At the GGA-PBEsol level, an Ir substitutional on Ge (IrGe) in Co7 Ge6 Ti4 (space group Im$\bar{3}$m) (1-in-12 replacement) shows a substitutional energy of 1.0 eV.

According to r2SCAN meta-GGA, Y3Rh2Ag (space group P4/mmm) has a real part of the dielectric constant at a wavelength of 633 nm of -5.5 and an imaginary part of the dielectric constant at a wavelength of 633 nm of 9.7.